{"formula": "RhLa2Ge3", "sg": "Pmm2, #25", "xc": "r2SCAN", "Rh-site V_zz [×10²¹ V/m²]": 11.7, "EFG asymmetry (Rh)": 0.14}
{"formula": "BiMg2O2(PO4)", "sg": "Pnma", "case": "Al on Mg's site, site 4c at 0.4 0.25 0.19, in the growth that favours it most", "xc": "r²SCAN with HSE06 band edges", "remark": "further charges may be stable", "formation energy E_f of the defect with charge +1 for a Fermi level at the top of the valence band [eV]": -1.88, "formation energy E_f of the defect with charge 0 for a Fermi level at the top of the valence band [eV]": 2.02, "formation energy E_f of the defect with charge -1 for a Fermi level at the top of the valence band [eV]": 7.32}
{"formula": "TlFr4F5", "sg": "I4, #79", "xc": "r2SCAN", "hole eff. mass (ab plane) [mₑ]": 22, "effective mass of holes in the c direction [mₑ]": 1.4}
{"formula": "AlPt5Cr2", "sg": "Pbam, #55", "xc": "r2SCAN", "Cr 3d PDOS at E_F (states/eV/Cr atom)": 1.10, "Pt 5d PDOS at E_F (states/eV/Pt atom)": 0.45, "Al 3p PDOS at E_F (states/eV/Al atom)": 0.11}
{"formula": "InMnZnS4", "sg": "Imma, #74", "xc": "r2SCAN", "shear modulus G [GPa]": 21.0, "E [GPa]": 57.8, "Poisson's ratio": 0.38, "mass density [g/cm^3]": 4.31, "B [GPa]": 79.7, "universal anisotropy factor A_U": 11}
{"formula": "bcc Cr(110) covered by orthorhombic Ir2Si(100)", "xc": "r²SCAN+rVV10", "ideal work of separation [J/m²]": 4.91, "shortest interfacial contact distance [Å]": 2.47, "Φ(Ir2Si) − Φ(Cr) [eV]": -0.153}
{"formula": "Ca5N2Se2", "sg": "C2/m, #12", "case": "at a temperature of 300 K", "xc": "r2SCAN", "phonon thermal conductivity in the a direction inside one 100 nm grain [W/mK]": 1.6, "intragranular κ_lat along the b axis (grain size 100 nm) [W/mK]": 1.6, "lattice thermal conductivity along the c axis within a single 100 nm grain [W/mK]": 1.6}
{"formula": "CoZn3Ca8Si8O28", "sg": "P-4, #81", "xc": "r²SCAN+U", "shear modulus G [GPa]": 38.1, "E [GPa]": 101, "Poisson's ratio": 0.33, "mass density [g/cm^3]": 3.40, "B [GPa]": 98.7, "universal anisotropy factor A_U": 0.73}